formula	space group	system	method	remark	result
Li2InGaS4	I-4, #82	-	mTASK	-	hole conductivity effective mass (directional harmonic mean) 0.789 mₑ
MgSiP2	Pna21	C on P's site, site 4a at 0.05 0.61 0.36, in the growth that favours it most	r2SCAN with HSE06 band edges	further charges may be stable	E_form (EF at midgap) 1.80 eV